DFT results

[r²SCAN] tetragonal KRuWO6 in No. 129: net moment m per formula unit = 0.00 Bohr magnetons
[r²SCAN] monoclinic Pd2InF7 in No. 14: net moment m per formula unit = 0.00 Bohr magnetons
[r²SCAN] tetragonal Na2Hf2As2O in No. 139: net moment m per formula unit = 0.00 Bohr magnetons
[AM05] Heusler MnRh2Ge in Fm-3m: net moment m per formula unit = 4.62 Bohr magnetons
[TM] monoclinic Fe6IrAl in No. 12 (remark: another spin order may be lower): net moment m per formula unit = 15.59 Bohr magnetons
[r²SCAN] RbCdCoF5 in Imma: net moment m per formula unit = 0.00 Bohr magnetons
[r²SCAN] ScZr2In in I4/mmm: net moment m per formula unit = 0.00 Bohr magnetons
[HSE] MgFe3Cr8O16 in P-4m2 (remark: the magnetic order is undecided): net moment m per formula unit = 0.00 Bohr magnetons
[r2SCAN+rVV10] hexagonal Hf2VB6 in No. 191: net moment m per formula unit = 0.00 Bohr magnetons
[HSE] Hf2V2CN3 in P4/mmm (remark: doubtful; another spin order may be lower): net moment m per formula unit = 3.63 Bohr magnetons
[GGA-PBEsol] tetragonal UAsTe in No. 129: net moment m per formula unit = 2.29 Bohr magnetons
[r²SCAN] TiAl3-type TaPd3: net moment m per formula unit = 0.00 Bohr magnetons
[GGA-PBEsol] Ti3Cu4 in I4/mmm: net moment m per formula unit = 0.34 Bohr magnetons
[PBE0] beta-HfB2O5: net moment m per formula unit = 0.00 Bohr magnetons
[HSE] trigonal CoPdAu2In in No. 156: net moment m per formula unit = 0.00 Bohr magnetons
[PBEsol+SOC] tetragonal Au4Cr in No. 87 (remark: not the ground state): net moment m per formula unit = 3.73 Bohr magnetons
[r²SCAN] monoclinic NiZr2S4 in No. 12: net moment m per formula unit = 0.00 Bohr magnetons
[r2SCANh] monoclinic Zn11BeW12O48 in No. 5: net moment m per formula unit = 0.00 Bohr magnetons
[rev-vdW-DF2] hexagonal WReSe4 in No. 187: net moment m per formula unit = 0.43 Bohr magnetons
[r²SCAN] monoclinic KHo(CO3)2 in No. 15 (remark: 4f moments left out): net moment m per formula unit = 0.00 Bohr magnetons
[r²SCAN] tetragonal Ti9Mn2Ru18B8 in No. 127: net moment m per formula unit = 0.00 Bohr magnetons
[r2SCAN+rVV10] tetragonal CuIn5Se8 in No. 111: net moment m per formula unit = 0.00 Bohr magnetons
[r²SCAN] LaYZr2S6 in P21/m: net moment m per formula unit = 0.00 Bohr magnetons
[vdW-DF-cx] Fe2Co3Ga in Cmmm (remark: another spin order may be lower): net moment m per formula unit = 9.47 Bohr magnetons
[GGA-PBEsol] CaCrO3 in Pm-3m (remark: not the ground state): net moment m per formula unit = 1.47 Bohr magnetons
[DFT-LDA] marcasite CoS2: net moment m per formula unit = 0.00 Bohr magnetons
[HSE] tetragonal MgMnSe2 in No. 115 (remark: other calculations of this phase find no net moment): net moment m per formula unit = 5.0 Bohr magnetons
[r2SCAN+rVV10] tetragonal PbVO3 in No. 109: net moment m per formula unit = 0.48 Bohr magnetons
[optB88-vdW] monoclinic Ti2WCo3AlGe2 in No. 6: net moment m per formula unit = 0.42 Bohr magnetons
[r2SCAN+rVV10] trigonal BaIn3Sn2 in No. 164: net moment m per formula unit = 0.00 Bohr magnetons
[HSE] zabuyelite (Li2CO3): net moment m per formula unit = 0.00 Bohr magnetons
[MS2] tetragonal MnCoGa2 in No. 123: net moment m per formula unit = 2.74 Bohr magnetons